Calculated properties

r²SCAN run on alpha-DyAl₃ finished: plasma energy (a) = 4.3 eV, plasma energy (c) = 4.9 eV